Calculated properties

crystal; symmetry; case; functional; mean-field Néel temperature by the fit to orders [K]; Curie-Weiss temperature by the fit to orders [K]; magnon bandwidth by the fit to orders [meV]; magnon speed by the fit to orders [km/s]
CsFeO2; P212121; transition: Néel; r²SCAN fit to orders; 1966; -2203; 199; 64.8